chalcopyrite MgGeP2, conduction-band electrons by HSE06 + SOC => highest power factor over relaxation time (300 K) 10 ×10¹⁰ W/(m K² s), highest power factor over relaxation time (600 K) 36 ×10¹⁰ W/(m K² s), highest power factor over relaxation time (900 K) 71 ×10¹⁰ W/(m K² s)
BaS2 (space group C2/c), mobile holes (h⁺) by HSE06 + SOC => highest power factor over relaxation time (300 K) 17 ×10¹⁰ W/(m K² s), highest power factor over relaxation time (600 K) 35 ×10¹⁰ W/(m K² s), highest power factor over relaxation time (900 K) 44 ×10¹⁰ W/(m K² s)
Y3GaC (space group Pm-3m), mobile holes (h⁺) by r²SCAN + SOC (remark: The undoped crystal's own electrons and holes change the coefficient by 10 μV/K or more up to 10²⁰ per cm³ at 300 K, up to 10²⁰ at 600 K and up to 10²¹ at 900 K, and the second set's often at heavier doping and lower temperature too. Those values, of which some even have their sign reversed, hang on the overlap, and on giving electrons and holes the same relaxation time. r2SCAN can close a real gap. HSE06 gives these bands no gap) => highest power factor over relaxation time (300 K) 9.7 ×10¹⁰ W/(m K² s), highest power factor over relaxation time (600 K) 27 ×10¹⁰ W/(m K² s), highest power factor over relaxation time (900 K) 32 ×10¹⁰ W/(m K² s)
CaMg5Bi4 (space group P-3m1), mobile holes (h⁺) by r²SCAN + SOC (remark: The undoped crystal's own electrons and holes change the coefficient by 10 μV/K or more up to 10¹⁹ per cm³ at 300 K, up to 10²⁰ at 600 K and up to 10²⁰ at 900 K, and the second set's often at heavier doping and lower temperature too. Those values, of which some even have their sign reversed, hang on the gap, and on giving electrons and holes the same relaxation time. r2SCAN usually makes a gap too narrow. HSE06 gives these bands no gap) => highest power factor over relaxation time (300 K) 2.7 ×10¹⁰ W/(m K² s)
MgSe2O5 (space group Pbcn), holes by HSE06 + SOC => highest power factor over relaxation time (300 K) 6.7 ×10¹⁰ W/(m K² s), highest power factor over relaxation time (600 K) 17 ×10¹⁰ W/(m K² s), highest power factor over relaxation time (900 K) 25 ×10¹⁰ W/(m K² s)
Nb2P4O15 (space group P21), conduction-band electrons by r²SCAN + SOC (remark: The electrons are so heavy that they may hop rather than move in bands, which the calculation assumes) => highest power factor over relaxation time (300 K) 3.2 ×10¹⁰ W/(m K² s), highest power factor over relaxation time (600 K) 2.8 ×10¹⁰ W/(m K² s), highest power factor over relaxation time (900 K) 2.3 ×10¹⁰ W/(m K² s)
Ag2Sc2ZrS6 (space group P-31m), electrons by HSE06 + SOC => highest power factor over relaxation time (300 K) 14 ×10¹⁰ W/(m K² s), highest power factor over relaxation time (600 K) 36 ×10¹⁰ W/(m K² s), highest power factor over relaxation time (900 K) 59 ×10¹⁰ W/(m K² s)
CdIn4P4Se (space group R3m), conduction-band electrons by HSE06 + SOC => highest power factor over relaxation time (300 K) 1.2 ×10¹⁰ W/(m K² s), highest power factor over relaxation time (600 K) 3.2 ×10¹⁰ W/(m K² s), highest power factor over relaxation time (900 K) 5.7 ×10¹⁰ W/(m K² s)
SrZrO3 (space group Imma), conduction-band electrons by r²SCAN + SOC => highest power factor over relaxation time (300 K) 9.4 ×10¹⁰ W/(m K² s), highest power factor over relaxation time (600 K) 34 ×10¹⁰ W/(m K² s), highest power factor over relaxation time (900 K) 66 ×10¹⁰ W/(m K² s)
Ag5(PO4)F2 (space group Amm2), conduction-band electrons by HSE06 + SOC => highest power factor over relaxation time (300 K) 2.9 ×10¹⁰ W/(m K² s), highest power factor over relaxation time (600 K) 8.0 ×10¹⁰ W/(m K² s), highest power factor over relaxation time (900 K) 14 ×10¹⁰ W/(m K² s)
Mg3Se2S (space group Cc), holes by r²SCAN + SOC => highest power factor over relaxation time (300 K) 13 ×10¹⁰ W/(m K² s), highest power factor over relaxation time (600 K) 25 ×10¹⁰ W/(m K² s), highest power factor over relaxation time (900 K) 32 ×10¹⁰ W/(m K² s)
Bi3O3S (space group R-3), holes by HSE06 + SOC => highest power factor over relaxation time (300 K) 2.2 ×10¹⁰ W/(m K² s), highest power factor over relaxation time (600 K) 2.0 ×10¹⁰ W/(m K² s), highest power factor over relaxation time (900 K) 0.93 ×10¹⁰ W/(m K² s)